Crystal  Symmetry  System  Theory  Electronic heat capacity coefficient γ [mJ/(mol K²)]
V2Nb2MoWP6  R3, no. 146  -  PBEsol+DMFT  17.02
CaLaCo4P4  P4/mmm, no. 123  -  PBEsol+DMFT  52.21
FeCuSi  Cmcm  -  PBEsol+DMFT  13.440
Rh2PdZn3  P4/mmm, no. 123  +1% (100) biaxial strain  PBEsol+DMFT  5.814
CoNi2Rh3Al6  Pm, no. 6  -  PBEsol+DMFT  17.95
Ca2Ir3Rh  R-3m  -  PBEsol+DMFT  15.090
NdCo2B2  I4/mmm, no. 139  -  PBEsol+DMFT  4.780
D019 Fe3Ga  P63/mmc  -2% uniaxial strain along [0001]  PBEsol+DMFT  84.32